Simulation summary

r2SCAN meta-GGA predicts that CdSn2P2 (I41/amd) has a density of 4.95 g/cm³, an energy above competing phases of 90 meV/atom, a cohesive energy of 2.91 eV/atom and a states at Fermi level of 0.20 per eV per atom.
DFT (PBEsol) predicts that LaNi4Be (P-6m2) has a density of 7.97 g/cm³ and a states at Fermi level of 0.67 per eV per atom.
r2SCAN meta-GGA gives Rb2LiNiF6 (I4/mmm) a density of 4.35 g/cm³, an energy above competing phases of 28 meV/atom and a cohesive energy of 3.99 eV/atom.
r2SCAN meta-GGA gives USn3 (Pm-3m) a density of 9.67 g/cm³, an energy above competing phases of -12 meV/atom, a cohesive energy of 4.06 eV/atom and a states at Fermi level of 0.75 per eV per atom. As measured, it has a density of 9.95 g/cm³ (L12).
r2SCAN+U gives Co2FeBO6 (Pnma) a density of 5.10 g/cm³ and an energy above competing phases of 99 meV/atom.
r2SCAN meta-GGA predicts that La2Ni2Cl (C2/m) has a density of 6.08 g/cm³, an energy above competing phases of -35 meV/atom, a cohesive energy of 4.70 eV/atom and a states at Fermi level of 0.56 per eV per atom.
r2SCAN meta-GGA predicts that NpSi2 (I41/amd) (no spin) has a density of 9.37 g/cm³, a cohesive energy of 4.54 eV/atom and a states at Fermi level of 2.642 per eV per atom. In the lab, NpSi2 (I41/amd) shows a density of 9.08 g/cm³ (X-ray).
r2SCAN+U+rVV10 gives SrLaFeO4 (I4mm) a density of 6.10 g/cm³ and an energy above competing phases of -10 meV/atom.
r2SCAN meta-GGA predicts that LuHg2F7 (Fd-3m) has a density of 8.62 g/cm³, an energy above competing phases of 176 meV/atom and a cohesive energy of 3.69 eV/atom.
r2SCAN meta-GGA gives Sc3Co2Al4 (P-6) a density of 4.05 g/cm³, an energy above competing phases of 34 meV/atom, a cohesive energy of 4.48 eV/atom and a states at Fermi level of 0.39 per eV per atom.
r2SCAN meta-GGA gives KNaLaNbO5 (P4/nmm) a density of 4.47 g/cm³ and a cohesive energy of 5.87 eV/atom.
r2SCAN meta-GGA gives Rb2KYF6 (P21/c) a density of 3.47 g/cm³, an energy above competing phases of 5 meV/atom and a cohesive energy of 4.75 eV/atom.
r2SCAN+rVV10 predicts that Rb7LiC48Cl8 (Pm) has a density of 2.64 g/cm³, an energy above competing phases of 22 meV/atom and a cohesive energy of 6.61 eV/atom.
r2SCAN meta-GGA predicts that HfZrS (P-3m1) has a density of 8.52 g/cm³, an energy above competing phases of 139 meV/atom, a cohesive energy of 6.10 eV/atom and a states at Fermi level of 0.82 per eV per atom.
DFT (PBE) predicts that Tm4NiGe3 (Cm) has a density of 9.18 g/cm³, an energy above competing phases of 78 meV/atom and a states at Fermi level of 0.92 per eV per atom.
r2SCAN meta-GGA gives ordered Ba0.5Ca0.5 (P4/mmm) a density of 2.70 g/cm³, a cohesive energy of 2.02 eV/atom and a states at Fermi level of 1.35 per eV per atom.
r2SCAN meta-GGA predicts that Y4Ga3 (P4/mmm) has a density of 5.29 g/cm³, an energy above competing phases of 117 meV/atom, a cohesive energy of 4.14 eV/atom and a states at Fermi level of 0.51 per eV per atom.
r2SCAN+D4 predicts that (NO2)NO2Cl2F4 (Pm) has a density of 2.00 g/cm³.
DFT (PBEsol) gives CaReO3 (Pnma) a density of 7.95 g/cm³.
r2SCAN meta-GGA gives tetragonal tin monophosphide a density of 5.55 g/cm³, an energy above competing phases of 17 meV/atom, a cohesive energy of 3.33 eV/atom and a states at Fermi level of 0.24 per eV per atom. Experiment gives SnP (I4mm) a density of 5.68 g/cm³ (GeP type, tetragonal, high-pressure phase quenched to ambient, powder X-ray diffraction).
r2SCAN meta-GGA gives UAl3C3 (P63/mmc) a density of 6.72 g/cm³, an energy above competing phases of -50 meV/atom, a cohesive energy of 5.91 eV/atom and a states at Fermi level of 0.18 per eV per atom.
DFT (PBE) gives EuNiIn2 (Cmcm) a density of 8.10 g/cm³, an energy above competing phases of -2 meV/atom, a cohesive energy of 3.23 eV/atom and a states at Fermi level of 0.83 per eV per atom.
r2SCAN+rVV10 predicts that ZnAl2GeN4 (Cmc21) has a density of 4.77 g/cm³, an energy above competing phases of 18 meV/atom and a cohesive energy of 5.07 eV/atom.
r2SCAN meta-GGA predicts that NaZr2N3 (P-3m1) has a density of 5.30 g/cm³ and a cohesive energy of 6.07 eV/atom.